SnMg$_{7}$ScCa in P4/mmm, No. 123 by r²SCAN, harmonic → band-edge frequency ratio f$_{upper}$/f$_{lower}$ of the first phononic bandgap calculated with r2SCAN (1 if no gap exists) 1, zero-point energy (r2SCAN) 29.9 meV/atom, r2SCAN phonon entropy S$_{ph}$(298 K) 339 J/(mol K)
Ta$_{2}$Sc$_{5}$B$_{12}$ in Immm, No. 71 by r²SCAN, harmonic → band-edge frequency ratio f$_{upper}$/f$_{lower}$ of the first phononic bandgap calculated with r2SCAN (1 if no gap exists) 1.04, zero-point energy (r2SCAN) 87.5 meV/atom, r2SCAN phonon entropy S$_{ph}$(298 K) 238 J/(mol K)